First-principles data

La4AgZn2Al [R-3m, #166] by r2SCAN meta-GGA => bulk modulus B 50 GPa
AgAu6Sn [P-6m2, #187] by r2SCAN meta-GGA => bulk modulus B 128 GPa
Pd3Cu2Ag2 [C2/m] by r2SCAN meta-GGA => bulk modulus B 150 GPa
Ta3Mo5 [Immm, #71] by r2SCAN meta-GGA => bulk modulus B 249 GPa
TaCu3 [P-6m2, #187] by DFT (PBEsol) => bulk modulus B 161 GPa
Nb2MoGe6 [C222, #21] by r2SCAN meta-GGA => bulk modulus B 161 GPa
Sc6CoGa2 [P-62m, #189] by r2SCAN meta-GGA => bulk modulus B 77 GPa
NdRh2Si2 [I4/mmm, #139] by r2SCAN meta-GGA => bulk modulus B 151 GPa
InF3 [R-3c, #167] by r2SCAN meta-GGA => bulk modulus B 20 GPa
Hf6Pd7Ga16 [Fm-3m, #225] by r2SCAN meta-GGA => bulk modulus B 136 GPa
Rb2CuCl4 [Cmce, #64] by LAK => bulk modulus B 20 GPa
Li2Cu2ZrSe4 [I-42m, #121] by r2SCAN meta-GGA => bulk modulus B 32 GPa
MnNb2S6 [C2/m, #12] by r2SCAN+rVV10 => bulk modulus B 45 GPa
Y4Zr3O12 [P-1, #2] by r2SCAN meta-GGA => bulk modulus B 171 GPa
scheelite-type LiGdF4 by vdW-DF-cx => bulk modulus B 78 GPa [experiment: bulk modulus 76 GPa (Birch-Murnaghan fit)]
Ag2CdSiTe2Se2 [C2, #5] by r2SCAN+rVV10 => bulk modulus B 46 GPa
ZnInGaTe4 [I-4] by DFT (PBEsol) => bulk modulus B 33 GPa
Na4Sn3S8 [C2/c, #15] by r2SCAN meta-GGA => bulk modulus B 31 GPa
Sn3As2Te6 [R-3m, #166] by r2SCAN+rVV10 => bulk modulus B 41 GPa
TiTaRh2 [P4/mmm, #123] by r2SCAN meta-GGA => bulk modulus B 234 GPa
HoMnO3 [P6_3cm, #185] by r2SCAN0 => bulk modulus B 186 GPa
Sr2Rh4GaAs3 [P-4m2, #115] by r2SCAN meta-GGA => bulk modulus B 121 GPa
CuAgIn4Sb2Se4 [C222, #21] by PET-MAD-S 1.6 (machine-learned potential) => bulk modulus B 48 GPa
NaNbO3 [I4/m, #87] by r2SCAN meta-GGA => bulk modulus B 40 GPa [experiment: NaNbO3 (Pbcm): bulk modulus 157.5 GPa (298 K)]